Calculated properties

At the rigid-ion Morse (force field) level, MgZn₂O₃ [P2₁/m, No. 11] shows a cell volume V (12 atoms) of 110.5 Å³.
At the non-SCC DFTB (tight binding) level, moissanite-6H (SiC) shows a cell volume V of 126.5 Å³ and a number of atoms in the cell of 12.
According to r²SCAN+U+rVV10, NiMnO₂(OH)₂ [Pm, No. 6] has a cell volume V (8 atoms) of 67.92 Å³.
At the r2SCAN level, MgPb₃SnTe₅ [R3m, No. 160] shows a cell volume V (hexagonal axes, Z = 3) of 979.8 Å³.